DFT results

formula	symmetry	method	remark	result
orthorhombic Hf₈TeSeS₂	Imm2	DFT (PBEsol)	-	unit-cell volume 483.9 Å³; number of formula units Z 2
orthorhombic MgCuAl₃	Pnma	r²SCAN+rVV10	-	unit-cell volume 334.0 Å³; number of atoms in the cell 20
wurtzite InAs	P63mc	PBE0	-	unit-cell volume 113.1 Å³; number of atoms in the cell 4
monoclinic In₅Ga₃Te₈	C2	DFT-LDA	-	unit-cell volume 906.4 Å³; number of formula units Z 2
NaCo2Ga3	Cmcm	DFT (r2SCAN)	-	unit-cell volume 396.5 Å³; number of atoms in the cell 24
Y2CuGe4O12	P-1	r²SCAN+U	-	unit-cell volume (19 atoms) 251.2 Å³; volume per atom 13.22 Å³
orthorhombic Li₃N	Cmcm	DFT (r2SCAN)	-	unit-cell volume (16 atoms) 135.1 Å³; volume per atom 8.444 Å³
double perovskite Sr2AlTaO6	Fm-3m	MACE-MPA-0 (machine-learned potential)	-	unit-cell volume 485.8 Å³; number of formula units Z 4; volume per atom 12.15 Å³
rhombohedral ordered Sn₀.₉Si₀.₁	R3m	PET-OMAD-S (machine-learned potential)	-	unit-cell volume (hexagonal axes) 994.7 Å³; number of atoms in the cell 30
rhombohedral FeRu₂B₃	R32	HISS	-	unit-cell volume (hexagonal axes) 164.5 Å³; number of atoms in the cell 18
CaScAu2Ga2	P-3m1	DFT-LDA	-	unit-cell volume (Z = 1) 114.3 Å³
Hf2GeSiO8	I-4	MACE-MPA-0 (machine-learned potential)	-	unit-cell volume (24 atoms) 246.1 Å³
cubic Laves phase DyAl₂	-	DFT (PBE)	not the ground state	unit-cell volume (24 atoms) 492.0 Å³
tetragonal YSc₂Au₃	P4/mmm	PET-OMat-S (machine-learned potential)	-	unit-cell volume (Z = 1) 125.3 Å³
trigonal In₄B₂As₅Sb	P3m1	BEEF-vdW	-	unit-cell volume 308.9 Å³; number of formula units Z 1; volume per atom 25.74 Å³
rhombohedral InAlO₃	R32	DFT (PBE)	-	unit-cell volume (hexagonal axes, Z = 6) 327.3 Å³
NbWNi6	P4/mmm	DFT (r2SCAN)	-	unit-cell volume 94.48 Å³; number of formula units Z 1; volume per atom 11.81 Å³
trigonal Mg₅PbBi₂	P3̄m1	DFT (r2SCAN)	-	unit-cell volume (8 atoms) 224.9 Å³
trigonal Sc₂InN₃	P3̄m1	DFT-LDA	-	unit-cell volume 67.58 Å³; number of atoms in the cell 6
monoclinic CoVO(AsO₄)	C2/c	r²SCAN+U	-	unit-cell volume (Z = 4) 378.2 Å³; volume per atom 11.82 Å³
orthorhombic Ta₅NbC₂N₄	Imm2	DFT (PBE)	-	unit-cell volume 282.7 Å³; number of atoms in the cell 24; volume per atom 11.78 Å³
monoclinic Mg₂AlF₇	C2/m	DFT (r2SCAN)	-	unit-cell volume 243.0 Å³; number of formula units Z 2
monoclinic In₂MoO₆	P2/c	DFT (r2SCAN)	-	unit-cell volume (36 atoms) 436.3 Å³; volume per atom 12.12 Å³
Cd3STe2	P3m1	Stillinger-Weber (force field)	-	unit-cell volume 184.3 Å³; number of formula units Z 1